Computed values

Calculations on a Vac_Co× center in Co₂₀Al₃B₆ in Fm-3m, No. 225 (32f site at (0.38, 0.38, 0.38), Co-rich conditions) with r2SCAN meta-GGA yield a unrelaxed formation energy of 1.77 eV and a change of net moment of 0.9 μB.
With r2SCAN meta-GGA, we obtain for a Vac_Nb× center in sulvanite-type copper niobium sulfide (niobium-rich environment) a unrelaxed formation energy of 7.29 eV and a change of net moment of 1 μB.
With r2SCAN meta-GGA, we obtain for a neutral Y vacancy in YIrGe2 in Immm (site 4i at 0 0 0.21, Y-rich) a unrelaxed formation energy of 4.58 eV and a change of net moment of 0.0 μB.
Calculations on a Vac_N× center in C₂H₅KN₃O₄PS in P-1, No. 2 (Wyckoff position 2i (0.22, 0.64, 0.45), N-rich limit) with r2SCAN+rVV10 yield a unrelaxed formation energy of 7.16 eV and a change of net moment of 1 μB.
Calculations on a neutral N vacancy in HfZr4N in C2/c (N-rich) with r2SCAN meta-GGA yield a unrelaxed formation energy of 4.15 eV and a change of net moment of 0.0 μB.
With r2SCAN+rVV10, we obtain for a Vac_Te× center in AgInTeSe in I2₁2₁2₁, No. 24 (tellurium-rich environment) a unrelaxed formation energy of 3.10 eV and a change of net moment of 0.0 μB.
Calculations on a Vac_Ir× center in Mg₂TiIr₅B₂ in P4/mbm, No. 127 (8j, frac. coords. 0.07 0.22 0.5, μ_Ir at the Ir-rich limit) with r2SCAN meta-GGA yield a unrelaxed formation energy of 2.83 eV and a change of net moment of 0.0 μB.
With r2SCAN+rVV10, we obtain for a neutral Al vacancy in chalcopyrite InAlAs2 in I-42d (Al-rich) a unrelaxed formation energy of 4.62 eV.